Task: estimate the r²SCAN+D3(BJ) result for PtV2SnS8 in P2/m.
Answer: unit cell volume 231.4 Å³ and number of formula units Z 1

Task: estimate the Stillinger-Weber (force field) result for Cd7ZnSe8 in P3m1.
Answer: unit cell volume (16 atoms) 431.8 Å³ and volume per atom 26.99 Å³

Task: estimate the LDA result for tetragonal SnMgO2 in P4/nmm.
Answer: unit cell volume 111.4 Å³ and number of atoms in the cell 8

Task: estimate the r²SCAN result for tetragonal V3Cu2 in I4/mmm.
Answer: unit cell volume (Z = 2) 127.8 Å³

Task: estimate the r²SCAN+U+rVV10 result for trigonal CsDyMnBr6 in P312.
Answer: unit cell volume (9 atoms) 346.9 Å³

Q: What does LDA give for rhombohedral aluminum monotelluride in R3m?
A: The unit cell volume (hexagonal axes) is 354.5 Å³ and the number of atoms in the cell is 12.

Q: What does r²SCAN give for VFeNiPt in I-4m2?
A: The unit cell volume (Z = 2) is 102.5 Å³ and the volume per atom is 12.81 Å³.

Task: estimate the r²SCAN+rVV10 result for hexagonal BaPdSi in P-6m2.
Answer: unit cell volume 76.80 Å³ and number of atoms in the cell 3

Task: estimate the r²SCAN+rVV10 result for rhombohedral K4Y3ThS8 in R-3m.
Answer: unit cell volume (hexagonal axes, 48 atoms) 1237 Å³ and volume per atom 25.78 Å³

Q: What does RPBE give for cubic calcium fluoride in Fm-3m?
A: The unit cell volume is 176.6 Å³ and the number of formula units Z is 4.

Q: What does r²SCAN give for tetragonal ScCu12 in I4/mmm?
A: The unit cell volume (26 atoms) is 325.8 Å³.

Task: estimate the MS2 result for RbScTe2 in P63/mmc.
Answer: unit cell volume (Z = 2) 272.7 Å³

Task: estimate the PET-OMat-S (machine-learned potential) result for monoclinic trivanadium tetrasulfide in C2/m.
Answer: unit cell volume (14 atoms) 217.2 Å³

Task: estimate the r²SCAN+rVV10 result for tetragonal La2MgCoBi in P4/mmm.
Answer: unit cell volume 133.2 Å³, number of atoms in the cell 5 and volume per atom 26.64 Å³

Task: estimate the r²SCAN+SOC result for Pd2CuSn in I4/mmm.
Answer: unit cell volume (8 atoms) 122.5 Å³

Task: estimate the rev-vdW-DF2 result for orthorhombic AlBN2 in Aem2.
Answer: unit cell volume (16 atoms) 162.0 Å³ and volume per atom 10.12 Å³